Simulation summary

rhombohedral Ag4CdSb2 (R-3m) by DFT (PBE) => unit-cell volume (hexagonal axes, Z = 3) 467.3 Å³
rhombohedral Cd4HgS3Se2 (R3m) by MACE-MPA-0 (machine-learned potential) => unit-cell volume (hexagonal axes) 840.0 Å³, number of formula units Z 3
Ba2Mn4PbGe3 (Amm2) by r2SCAN meta-GGA (remark: doubtful: it relaxed to a cell whose proportions differ from the given one's by over 8%) => unit-cell volume (20 atoms) 492.4 Å³
Sc5Nb (Cmmm) by r2SCAN meta-GGA => unit-cell volume 279.5 Å³, number of atoms in the cell 12
SbAs3Se6 (Cm) by r2SCAN+rVV10 => unit-cell volume (Z = 4) 996.4 Å³
tetragonal Th2N2Te (I4/mmm) by r2SCAN meta-GGA => unit-cell volume 222.2 Å³, number of formula units Z 2, volume per atom 22.22 Å³
Li2CaBr4 (C2/m) by HSE06 hybrid DFT => unit-cell volume 413.2 Å³, number of formula units Z 2
trigonal CsGeBiBr6 (P312) by HISS => unit-cell volume 378.8 Å³, number of formula units Z 1
GaNbBr6 (R-3) by r2SCAN+rVV10 => unit-cell volume (hexagonal axes) 712.1 Å³, number of formula units Z 3
orthorhombic Ga10NiPr3 (Pmmm) by DFT (PBE) => unit-cell volume (14 atoms) 284.2 Å³
monoclinic Al2SeS (P2/m) by r2SCAN+D3(BJ) => unit-cell volume 187.5 Å³, number of atoms in the cell 8
La2MnAlO6 (P4/mmm) by SevenNet-0 (machine-learned potential) => unit-cell volume 117.0 Å³, number of formula units Z 1
orthorhombic HgCuSI (Pna2_1) by r2SCAN+rVV10 => unit-cell volume 413.8 Å³, number of atoms in the cell 16, volume per atom 25.86 Å³
tetragonal InAg5Ba (I-4m2) by r2SCAN meta-GGA => unit-cell volume 306.9 Å³, number of formula units Z 2
monoclinic FeIn3Li4O8 (C2/m) by PBE+U => unit-cell volume (32 atoms) 349.1 Å³, volume per atom 10.91 Å³
tetragonal Pt2ScSi2 (P4/nmm) by r2SCAN meta-GGA => unit-cell volume 161.4 Å³, number of atoms in the cell 10, volume per atom 16.14 Å³
monoclinic NbZrSe3Te (Pm) by r2SCAN+rVV10 => unit-cell volume (12 atoms) 298.0 Å³
RePd7 (Fm-3m) by r2SCAN meta-GGA => unit-cell volume 473.9 Å³, number of atoms in the cell 32
orthorhombic ZrInCuTe3 (Pnma) by r2SCAN+rVV10 => unit-cell volume (24 atoms) 671.0 Å³, volume per atom 27.96 Å³
CdSnSb2 (P-4m2) by r2SCAN+rVV10 => unit-cell volume 137.8 Å³, number of atoms in the cell 4, volume per atom 34.44 Å³
Sc3SbO7 (Cmcm) by r2SCAN meta-GGA => unit-cell volume (44 atoms) 503.4 Å³
Bi4Si3O12 (I-43d) by r2SCAN meta-GGA => unit-cell volume (76 atoms) 1096 Å³
monoclinic Se (C2/m) by HSE06+D3(BJ) => unit-cell volume 430.4 Å³, number of atoms in the cell 16, volume per atom 26.90 Å³
Li2NiCu3Ge2 (P4/nmm) by r2SCAN meta-GGA => unit-cell volume (16 atoms) 193.3 Å³
triclinic IrSr3O5 (P-1) by r2SCAN meta-GGA => unit-cell volume (54 atoms) 793.3 Å³
CsCl-type CdCa by HSE06 hybrid DFT => unit-cell volume (Z = 1) 57.65 Å³, volume per atom 28.83 Å³
chalcopyrite CdSiAs2 by DFT (PBEsol) => unit-cell volume (Z = 4) 378.4 Å³, volume per atom 23.65 Å³
rhombohedral Ge2Se3 (R-3m) by r2SCAN+D4 => unit-cell volume (hexagonal axes) 333.9 Å³, number of formula units Z 3
monoclinic C12H17NS2 (P2_1) by r2SCAN+rVV10 => unit-cell volume (Z = 2) 576.0 Å³
CaMnC (P4/nmm) by r2SCAN meta-GGA => unit-cell volume (Z = 2) 98.34 Å³
Ti2GeSi3 (P4/nmm) by PET-OMAD-S (machine-learned potential) => unit-cell volume 172.4 Å³, number of formula units Z 2
rhombohedral Ga2Hf5Ge3 (R-3m) by MACE-MPA-0 (machine-learned potential) => unit-cell volume (hexagonal axes) 611.4 Å³, number of atoms in the cell 30